Compound & Symmetry & System & Method & Remark & Result \\
\hline
Ag$_{2}$CdGeSe$_{2}$Te$_{2}$ & C2 & - & HSE06 & - & theoretical smallest direct gap 0.80 eV; theoretical band-gap energy (incl. SOC) 0.63 eV \\
ZnPbF6 & R-3 & +3% uniaxial strain along [1-100] & SOGGA & without LO-TO splitting & highest Γ-point phonon frequency 524 cm⁻¹ \\